As1 Au1 Mo1 S1 (space group P3m1, trigonal) | r2SCAN+rVV10 | conventional cell volume (Z = 1): 73.20 Å³ | volume per atom: 18.30 Å³
K1 O8 Sc1 Se2 (space group C2/m, monoclinic) | DFT (r2SCAN) | conventional cell volume: 384.0 Å³ | number of formula units Z: 2
Pt2MnAl (space group I4/mmm) | DFT (r2SCAN) | unit cell volume: 117.3 Å³ | number of atoms in the cell: 8
C2 Mo3 P1 (space group R32, rhombohedral) | PET-OMat-S (machine-learned potential) | unit cell volume (hexagonal axes): 213.1 Å³ | number of atoms in the cell: 18
Mg3 O4 Zn1 (space group P4/mmm, tetragonal) | DFT (r2SCAN) | unit-cell volume: 75.28 Å³ | number of formula units Z: 1
post-perovskite MgSiO₃ | PET-OMat-S+D3(BJ) (machine-learned potential) | unit-cell volume: 164.1 Å³ | number of atoms in the cell: 20 | volume per atom: 8.205 Å³
Ca2 Ir3 Pd1 Sn4 (space group P4̄m2, tetragonal) | DFT (r2SCAN) | unit cell volume (10 atoms): 216.9 Å³
Mg2 O6 Si1 Sn1 (space group R3, rhombohedral) | DFT-PBEsol | unit cell volume (hexagonal axes): 301.1 Å³ | number of atoms in the cell: 30
Cl1 Cr1 O1 (space group Pmmn, orthorhombic) | r2SCAN+D3 | conventional cell volume (Z = 2): 94.92 Å³ | volume per atom: 15.82 Å³
C2 Nb1 (space group P6/mmm, hexagonal) | revPBE | unit cell volume: 27.51 Å³ | number of atoms in the cell: 3
Cd2 Ga2 Sr1 (space group I4/mmm, tetragonal) | DFT (r2SCAN) | cell volume (10 atoms): 234.0 Å³ | volume per atom: 23.40 Å³
Hf1 Mg1 N2 (space group R3̄m, rhombohedral) | DFT (r2SCAN) | unit cell volume (hexagonal axes): 134.2 Å³ | number of atoms in the cell: 12 | volume per atom: 11.18 Å³
C2 Cr1 Sc2 (space group C2/m, monoclinic) | DFT (r2SCAN) | unit cell volume: 268.9 Å³ | number of atoms in the cell: 20 | volume per atom: 13.45 Å³
anatase-type ZrO₂ | rigid-ion Morse (force field) | unit cell volume (12 atoms): 171.0 Å³
Ca1 F2 K1 N1 Sr1 (space group P3m1, trigonal) | DFT (r2SCAN) | cell volume V: 105.2 Å³ | number of formula units Z: 1 | volume per atom: 17.53 Å³
Nb1 Ni2 Zr3 (space group Fd3̄m, cubic) | DFT (r2SCAN) | conventional cell volume (Z = 16): 1713 Å³